Within DD-r2SCANH with spin-orbit coupling, La3CuSnS7 [P63] is found to have a computed band gap E_g of 3.09 eV.

MnMo2O4 [I41/amd, no. 141] was studied in r2SCAN+U+rVV10, where its ρ equals 5.92 g/cm^3 and its decomposition energy (negative if stable) equals -29 meV per atom.